Simulation summary

BaSO4 (space group I41/amd) was studied in r2SCAN, where its splitting of the top two valence bands equals 0.07 eV.

a thallium(0001)/B-terminated aluminium diboride-type tantalum diboride (0001) stack was studied in r2SCAN+rVV10, where its work of separation equals 1.37 J/m^2, its Wad (capped at 2γ_metal) equals 0.94 J/m^2, its θc equals 0 ° and its vertical distance across the interface equals 2.61 Å.

Within r2SCAN, O4 Sc2 Y1 (space group Cmcm, no. 63) is found to have a G of 101 GPa and a Young's modulus of 257 GPa.

Within r2SCAN+rVV10, LiCa2PuTe4 (space group P2/m) is found to have a number of electrons in occupied 6d states per Pu atom of 2.2, a number of electrons in occupied 5f states per Pu atom of 5.4, a band center ε_5f − E_VBM of occupied Pu states of -0.87 eV, a number of electrons in occupied 5s states per Te atom of 1.7, a band center ε_5s − E_VBM of occupied Te states of -10.42 eV and a number of electrons in occupied 5p states per Te atom of 5.0.

Y on Al's site next to a vacancy of Al in α-Al2O3 (space group R-3c) was studied in HSE06 (remark: Y_Al–v_Al can rearrange into a lower defect; shallow levels aren't counted), where its lowest stable charge state equals -3 e.

WMo3 (space group Immm) was studied in PBEsol, where its average volume per atom equals 15.4 A^3/atom.

ZrSeS (space group Pmn21) was studied in r2SCAN+rVV10 shifted to the HSE06 gap, where its calculated onset energy in excess of the band gap Eg equals 0.21 eV, its photon energy at which the direct absorption coefficient reaches 10 μm⁻¹ equals 2.11 eV, its 589 nm absorption coefficient due to k-conserving transitions equals 9.9 per μm and its ideal solar conversion efficiency of a 0.5 micron thick PV cell without phonon-assisted absorption equals 25.6 %.

Within Boltzmann equation in r2SCAN+rVV10, with Hg's mass set to 112.4, MgHg2CdS4 (space group I-42m) (temperature: 300, mass of: Hg, mass: 112.4) is found to have a directionally averaged κL at 300 K from the r2SCAN phonon BTE with one element's mass altered of 1.01 W/m·K, a maximum directional κL at 300 K from the r2SCAN phonon Boltzmann transport equation with one element's mass modified of 1.12 W/m·K, a lowest directional κL at 300 K (r2SCAN, phonon BTE, mass of one element altered) of 0.79 W/m·K, a κ_lat anisotropy ratio (max/min) at 300 K from the r2SCAN phonon BTE with mass substitution on a single element of 1.41, a direction-averaged κL at 300 K without isotope scattering (r2SCAN phonon BTE, modified atomic mass for one element) of 1.01 W/m·K and a mean fractional linewidth ⟨Γ/ω⟩ at T = 300 K from the phonon BTE (r2SCAN, one element assigned a different mass) of 4.08 %.